According to r2SCAN+rVV10, Ti<sub>3</sub>MoAl<sub>2</sub> (P-3m1, #164) (-1.5% uniaxial strain parallel to [0001]) has a calculated E<sub>g</sub> of 0.00 eV.